DFT results

Crystal & Symmetry & Theory & Result \\
\hline
SiS2-type BeCl2 & - & r²SCAN+D3(BJ) & unit cell volume (Z = 4) 259.1 Å³ \\
MoSe3 & P6322 & GGA-PBEsol & unit cell volume (Z = 2) 179.1 Å³ \\